Calculated properties

1. Pd3NaAg2O6 (P2/m): SevenNet-0 (machine-learned potential) G_Hill 20.34 GPa, Hill-averaged Young's modulus 56.79 GPa, Hill-averaged Poisson ratio 0.396, isotropic aggregate V_P 4.293 km/s, polycrystalline transverse sound velocity 1.779 km/s, Debye temperature from elastic constants 248.1 K
2. SrCaSe6 (P-4): PET-OMat-S (machine-learned potential) G_Hill 18.74 GPa, Hill-averaged Young's modulus 48.06 GPa, elastic stiffness c11 61.08 GPa, elastic stiffness c12 42.72 GPa, elastic stiffness c13 16.25 GPa, elastic stiffness c33 62.07 GPa
3. LaCuSb (P6_3/mmc): PET-OMat-S (machine-learned potential) G_Hill 42.82 GPa, Hill-averaged Young's modulus 107.3 GPa, elastic stiffness c11 139.6 GPa, elastic stiffness c12 52.40 GPa, elastic stiffness c13 48.52 GPa, elastic stiffness c33 89.77 GPa
4. ScIn3C3 (P6_3/mmc): PET-OMat-S (machine-learned potential) G_Hill 62.03 GPa, Hill-averaged Young's modulus 155.8 GPa, elastic stiffness c11 225.4 GPa, elastic stiffness c12 98.90 GPa, elastic stiffness c13 46.97 GPa, elastic stiffness c33 155.0 GPa
5. Ba2CdWO6 (Fm-3m), using the Ba2MnWO6 cell parameters: MACE-MPA-0 (machine-learned potential) G_Hill 55.64 GPa, Hill-averaged Young's modulus 147.1 GPa, elastic stiffness c11 227.3 GPa, elastic stiffness c12 93.04 GPa, elastic stiffness c44 49.08 GPa, Hill-averaged Poisson ratio 0.322
6. Ti5V7 (P-3m1): MEAM (force field) G_Hill 59.56 GPa, Hill-averaged Young's modulus 157.3 GPa, elastic stiffness c11 221.3 GPa, elastic stiffness c12 103.4 GPa, elastic stiffness c13 105.8 GPa, elastic stiffness c33 247.8 GPa
7. SrPtPoO6 (P312): PET-MAD-S 1.6 (machine-learned potential) G_Hill 42.54 GPa, Hill-averaged Young's modulus 111.4 GPa, elastic stiffness c11 204.1 GPa, elastic stiffness c12 109.8 GPa, elastic stiffness c13 58.78 GPa, elastic stiffness c33 100.3 GPa
8. BeMg4Se5 (I-4): PET-OMAD-S (machine-learned potential) G_Hill 18.32 GPa, Hill-averaged Young's modulus 49.00 GPa, elastic stiffness c11 70.12 GPa, elastic stiffness c12 37.47 GPa, elastic stiffness c13 42.82 GPa, elastic stiffness c33 66.75 GPa